Simulation summary

1. potassium titanium sulfide K3TiS3 (C2/m, No. 12): DFT-r2SCAN volume of the unit cell 810.3 Å³, number of formula units Z 4
2. AgAuPbO2 (C2/c): DFT-r2SCAN conventional cell volume (20 atoms) 358.1 Å³, volume per atom 17.91 Å³
3. In5PBi2Sb2 (C2/m, No. 12): DFT-PBEsol unit-cell volume 539.9 Å³, number of atoms in the cell 20
4. rubidium cobalt selenide Rb2Co3Se4 (Fmmm, No. 69): r2SCAN+rVV10 volume of the unit cell 852.8 Å³, number of atoms in the cell 36